First-principles data

Crystal  Space group  Theory  Isochoric heat capacity (50 K) [J/(mol K)]  Isochoric heat capacity (100 K) [J/(mol K)]  Isochoric heat capacity (200 K) [J/(mol K)]  Isochoric heat capacity (298 K) [J/(mol K)]  Isochoric heat capacity (600 K) [J/(mol K)]  Isochoric heat capacity (1000 K) [J/(mol K)]
Ba2GdInSe5  Cmc21  r²SCAN+rVV10  105.3  175.5  209.7  217.8  223.2  224.1
Sr3CaPtO6  R-3c  r2SCAN  38  106  189  227  261  270